First-principles data

LaPdSbO6 (space group P312, #149) by r2SCAN -> ρ 6.19 g/cm3, signed distance to the hull of all other phases (positive above) -38 meV atom⁻¹, cohesion energy 4.98 eV per atom